Computed values

With HSE06, we obtain for a neutral Mo vacancy (site 3 of 3) in V3Mo5N8 [P-3m1, No. 164] (calculated in a cell of 32 atoms) a DOS within ~0.4 eV of E_F of 0.352 states/eV per atom.

Calculations on Y2Co3Si [R-3m, No. 166] with r2SCAN + SOC yield an orbital moment of Co for c-axis magnetisation of 0.061 Bohr magnetons and an orbital moment of Co for a-axis magnetisation of 0.067 Bohr magnetons.

Calculations on LaMg5Ni [Cmcm, No. 63] with r2SCAN yield an unscreened Drude plasma energy of 2.92 eV, a lowest of the three principal unscreened plasma energies of 1.91 eV, a ħω of the lowest plasmon of 11.39 eV, a −Re(ε)/Im(ε) at a wavelength of 633 nm of 0.50, a solar absorptivity of the opaque material of 32 % and a visible transmittance T_vis at a film thickness of 10 nm of 21 %.

Calculations on a P-for-Se substitution in Cu3AsSe4 [P-43m, No. 215] (25% P substitution) with LDA yield a DOS within ~0.4 eV of E_F of 0.455 states/eV per atom.

With r2SCAN, we obtain for SrPbCdO2Br2 [Cm] a Pb 6s orbital occupancy per atom of 1.8, an occupied Pb 6s band center relative to the valence band maximum of -5.64 eV, a Pb 6p orbital occupancy per atom of 1.1, an occupied Pb 6p band center relative to the valence band maximum of -2.37 eV, a Cd 4d orbital occupancy per atom of 9.9 and an occupied Cd 4d band center relative to the valence band maximum of -7.29 eV.

With r2SCAN, we obtain for a BaPt4Al4(001) slab [I4/m, No. 87] (film thickness 9.2 Å) a work function Φ of 4.4 eV.

With BEEF-vdW, we obtain for SrCu2In2 [I4/mmm] a ΔH_f of -0.2 eV atom⁻¹.

Calculations on Ba6Se3TeS2 [C2/m, No. 12] with HSE06 yield a computed direct gap E_g,dir of 2.705 eV.

With r2SCAN+rVV10 shifted to the HSE06 gap, we obtain for LaPtSb [F-43m, No. 216] a zero-frequency electronic refractive index of 4.10, a high-frequency dielectric constant of 16.8, a refractive index n (λ = 589 nm) of 5.60, a direct optical absorption onset E_onset at 1 μm⁻¹ of 0.94 eV, a computed absorption threshold measured from the band-gap energy of 0.06 eV and a direct optical absorption onset E_onset at 10 μm⁻¹ of 1.62 eV.

Calculations on Cs2AgLaI6 [P-3m1, No. 164] with r2SCAN+rVV10 yield an I quadrupolar coupling magnitude of 159 MHz and a highest zero-field quadrupole resonance frequency of the I nuclei of 42.9 MHz.

Calculations on Ca3CdS4 [P4/mmm] with r2SCAN yield a Cd 4d orbital occupancy per atom of 10, an occupied Cd 4d band center relative to the valence band maximum of -7.62 eV, a S 3p orbital occupancy per atom of 5.4 and an occupied S 3p band center relative to the valence band maximum of -1.67 eV.

Calculations on CrTa2S6 [C2/m] with r2SCAN+rVV10 yield a magnetisation μ_0M of 0.17 T and a spin polarisation at the Fermi level of -48 %.